First-principles data

AlGeSe(0001) (R-3m), against: TiO2
functional: HSE06, as a correction to r2SCAN+rVV10
surface IP_HSE06: 4.73 eV
surface EA (HSE06): 3.35 eV

Y3GaO6(010) (Cmc21)
functional: HSE06, as a correction to r2SCAN+rVV10
surface IP_HSE06: 7.80 eV
surface EA (HSE06): 2.35 eV